1. zirconium germanate [I4_1/amd]: rigid-ion Morse (force field) shear modulus (Hill average) 73.34 GPa, Young's modulus (Hill average) 199.2 GPa, elastic constant C11 426.8 GPa, elastic constant C12 164.9 GPa, elastic constant C13 132.4 GPa, elastic constant C33 394.1 GPa
2. PrScSb [I4/mmm]: PET-OMat-S (machine-learned potential) shear modulus (Hill average) 32.92 GPa, Young's modulus (Hill average) 84.08 GPa, elastic constant C11 95.73 GPa, elastic constant C12 48.34 GPa, elastic constant C13 41.54 GPa, elastic constant C33 111.7 GPa
3. MgTiAuCu [F-43m]: PET-MAD-S 1.6 (machine-learned potential) shear modulus (Hill average) 31.53 GPa, Young's modulus (Hill average) 85.67 GPa, elastic constant C11 116.1 GPa, elastic constant C12 93.47 GPa, elastic constant C44 60.77 GPa, Poisson's ratio (Hill average) 0.359
4. WPd2Cd [R-3m]: PET-OMAD-S (machine-learned potential) shear modulus (Hill average) 40.68 GPa, Young's modulus (Hill average) 113.3 GPa, elastic constant C11 242.7 GPa, elastic constant C12 173.4 GPa, elastic constant C13 119.0 GPa, elastic constant C33 283.0 GPa
5. CdNiF4 [Cmmm]: PET-OMat-S (machine-learned potential) shear modulus (Hill average) 28.77 GPa, Young's modulus (Hill average) 78.00 GPa, Poisson's ratio (Hill average) 0.356, longitudinal speed of sound in a polycrystal 5.080 km/s, transverse speed of sound in a polycrystal 2.404 km/s, elastic Debye temperature 336.2 K
6. Sn3SeTe2 [P-3m1], fixed Ge3SeTe2 cell: rev-vdW-DF2 (remark: doubtful: differences from other cells or methods may come from unequal k-meshes, smearings or other settings) shear modulus (Hill average) 31.26 GPa, Young's modulus (Hill average) 83.63 GPa, elastic constant C11 127.7 GPa, elastic constant C12 42.62 GPa, elastic constant C13 83.72 GPa, elastic constant C33 104.7 GPa
7. Ba2SrHf3O9 [P-3m1]: GGA-PBEsol shear modulus (Hill average) 103.1 GPa, Young's modulus (Hill average) 257.2 GPa, Poisson's ratio (Hill average) 0.248, longitudinal speed of sound in a polycrystal 6.151 km/s, transverse speed of sound in a polycrystal 3.562 km/s
8. FePdMn2N [P4/mmm]: MACE-MPA-0 (machine-learned potential) shear modulus (Hill average) 74.81 GPa, Young's modulus (Hill average) 191.1 GPa, elastic constant C11 209.2 GPa, elastic constant C12 69.12 GPa, elastic constant C13 118.9 GPa, elastic constant C33 305.5 GPa
9. cadmium oxide [Pm-3n]: LDA shear modulus (Hill average) 12.54 GPa, Young's modulus (Hill average) 36.03 GPa, elastic constant C11 128.3 GPa, elastic constant C12 77.50 GPa, elastic constant C44 7.49 GPa
10. TaTi3C2N2 [P-6m2]: PET-OMat-S (machine-learned potential) shear modulus (Hill average) 120.0 GPa, Young's modulus (Hill average) 309.3 GPa, elastic constant C11 468.0 GPa, elastic constant C12 155.1 GPa, elastic constant C13 120.6 GPa, elastic constant C33 471.4 GPa
11. Mn2Co3Al [Cmmm]: MACE-MPA-0 (machine-learned potential) shear modulus (Hill average) 102.4 GPa, Young's modulus (Hill average) 256.1 GPa, Poisson's ratio (Hill average) 0.250, longitudinal speed of sound in a polycrystal 6.464 km/s, transverse speed of sound in a polycrystal 3.731 km/s, elastic Debye temperature 541.7 K
12. SrMgIn2 [Fm-3m]: GGA-PBEsol shear modulus (Hill average) 14.33 GPa, Young's modulus (Hill average) 38.04 GPa, elastic constant C11 55.22 GPa, elastic constant C12 27.48 GPa, elastic constant C44 14.64 GPa, Poisson's ratio (Hill average) 0.327
13. Sc2NbVO7 [Cm]: GGA-PBEsol shear modulus (Hill average) 44.48 GPa, Young's modulus (Hill average) 119.5 GPa, highest zone-centre vibration of the computed cell 816.5 cm⁻¹, largest spin moment on one atom 1.263 μB, Poisson's ratio (Hill average) 0.344, longitudinal speed of sound in a polycrystal 6.885 km/s
14. Sr3CaN2Br2 [Pm]: PET-OMAD-S (machine-learned potential) shear modulus (Hill average) 31.39 GPa, Young's modulus (Hill average) 77.59 GPa, highest zone-centre vibration of the computed cell 410.0 cm⁻¹, energy of mixing from Sr2NBr and Ca2NBr in the R-3m structure 10.36 meV/atom, Poisson's ratio (Hill average) 0.236, longitudinal speed of sound in a polycrystal 4.508 km/s
15. LaY5Sb6 [C2/m]: PET-MAD-S 1.6 (machine-learned potential) shear modulus (Hill average) 32.16 GPa, Young's modulus (Hill average) 80.97 GPa, Poisson's ratio (Hill average) 0.259, longitudinal speed of sound in a polycrystal 4.087 km/s, transverse speed of sound in a polycrystal 2.331 km/s, elastic Debye temperature 246.3 K
16. InGaAlSb3 [Pmm2]: GGA-PBEsol shear modulus (Hill average) 26.37 GPa, Young's modulus (Hill average) 67.13 GPa, Poisson's ratio (Hill average) 0.273, Vickers hardness (empirical estimate) 3.982 GPa, longitudinal speed of sound in a polycrystal 4.026 km/s
17. HfRuSi [Pnma]: r²SCAN shear modulus (Hill average) 99.00 GPa, Young's modulus (Hill average) 256.4 GPa, Poisson's ratio (Hill average) 0.295, longitudinal speed of sound in a polycrystal 5.602 km/s, transverse speed of sound in a polycrystal 3.022 km/s, elastic Debye temperature 401.0 K
18. ordered Mg0.5Zn0.5O [P4/mmm], (3,3) superlattice: PET-OMat-S (machine-learned potential) shear modulus (Hill average) 82.75 GPa, Young's modulus (Hill average) 210.9 GPa, Poisson's ratio (Hill average) 0.274, longitudinal speed of sound in a polycrystal 7.237 km/s, transverse speed of sound in a polycrystal 4.035 km/s, elastic Debye temperature 622.1 K
19. Nb2CoRu3 [Cmmm]: PET-OMat-S (machine-learned potential) shear modulus (Hill average) 84.77 GPa, Young's modulus (Hill average) 227.0 GPa, Poisson's ratio (Hill average) 0.339, longitudinal speed of sound in a polycrystal 5.811 km/s, transverse speed of sound in a polycrystal 2.869 km/s, elastic Debye temperature 391.2 K
20. HfZr2Ag [P4/mmm]: PET-MAD-S 1.6 (machine-learned potential) shear modulus (Hill average) 34.57 GPa, Young's modulus (Hill average) 91.79 GPa, elastic constant C11 124.4 GPa, elastic constant C12 60.44 GPa, elastic constant C13 77.43 GPa, elastic constant C33 119.4 GPa
21. VNi5 [F-43m]: SevenNet-l3i5 (machine-learned potential) shear modulus (Hill average) 73.75 GPa, Young's modulus (Hill average) 194.2 GPa, elastic constant C11 262.8 GPa, elastic constant C12 133.3 GPa, elastic constant C44 80.44 GPa, Poisson's ratio (Hill average) 0.317
22. HfMnGa [I4mm]: GGA-PBEsol shear modulus (Hill average) 70.83 GPa, Young's modulus (Hill average) 185.3 GPa, elastic constant C11 250.6 GPa, elastic constant C12 106.8 GPa, elastic constant C13 130.4 GPa, elastic constant C33 212.4 GPa
23. YPd [Pm-3m]: PET-MAD-S 1.6 (machine-learned potential) shear modulus (Hill average) 27.98 GPa, Young's modulus (Hill average) 75.18 GPa, energy relative to the Cmcm structure 20.12 meV/atom, Poisson's ratio (Hill average) 0.344, longitudinal speed of sound in a polycrystal 3.947 km/s, transverse speed of sound in a polycrystal 1.927 km/s
24. Lu2Zn2AsSbO2 [P4mm]: GGA-PBEsol shear modulus (Hill average) 33.94 GPa, Young's modulus (Hill average) 89.30 GPa, elastic constant C11 186.1 GPa, elastic constant C12 36.47 GPa, elastic constant C13 43.62 GPa
25. Sr2GaGeN [P2_1/m]: GGA-PBEsol shear modulus (Hill average) 33.98 GPa, Young's modulus (Hill average) 83.92 GPa, Poisson's ratio (Hill average) 0.235, longitudinal speed of sound in a polycrystal 4.504 km/s, transverse speed of sound in a polycrystal 2.652 km/s, elastic Debye temperature 308.6 K
26. Ir4InSe8 [F-43m]: PET-MAD-S 1.6 (machine-learned potential) shear modulus (Hill average) 26.01 GPa, Young's modulus (Hill average) 67.76 GPa, elastic constant C11 82.05 GPa, elastic constant C12 44.75 GPa, elastic constant C44 32.51 GPa, Poisson's ratio (Hill average) 0.302
27. Ga2BAlN3As [Pm]: MACE-MPA-0 (machine-learned potential) shear modulus (Hill average) 59.79 GPa, Young's modulus (Hill average) 153.9 GPa, highest zone-centre vibration of the computed cell 683.0 cm⁻¹, Poisson's ratio (Hill average) 0.287, longitudinal speed of sound in a polycrystal 6.362 km/s, transverse speed of sound in a polycrystal 3.478 km/s
28. RuInS4 [P21/c]: MACE-MPA-0 (machine-learned potential) shear modulus (Hill average) 41.62 GPa, Young's modulus (Hill average) 109.5 GPa, Poisson's ratio (Hill average) 0.315, longitudinal speed of sound in a polycrystal 5.472 km/s, transverse speed of sound in a polycrystal 2.843 km/s, elastic Debye temperature 358.2 K
29. PtNi2Cu3 [P-6m2]: SevenNet-0 (machine-learned potential) shear modulus (Hill average) 44.23 GPa, Young's modulus (Hill average) 122.2 GPa, elastic constant C11 260.6 GPa, elastic constant C12 178.6 GPa, elastic constant C13 119.1 GPa, elastic constant C33 221.8 GPa
30. CdGaSbTe [R3m]: GGA-PBEsol shear modulus (Hill average) 21.65 GPa, Young's modulus (Hill average) 56.21 GPa, elastic constant C11 77.45 GPa, elastic constant C12 30.43 GPa, elastic constant C13 28.03 GPa, elastic constant C33 91.26 GPa
31. europium(II) iodide [Pnma]: CHGNet 0.3.0 (machine-learned potential) shear modulus (Hill average) 4.32 GPa, Young's modulus (Hill average) 11.73 GPa, Poisson's ratio (Hill average) 0.356, longitudinal speed of sound in a polycrystal 1.940 km/s, transverse speed of sound in a polycrystal 0.916 km/s, elastic Debye temperature 87.21 K
32. Sr2ScSbO6 [Fm-3m]: GGA-PBEsol shear modulus (Hill average) 97.44 GPa, Young's modulus (Hill average) 241.9 GPa, elastic constant C11 308.4 GPa, elastic constant C12 79.65 GPa, elastic constant C44 87.54 GPa, highest zone-centre vibration of the computed cell 809.0 cm⁻¹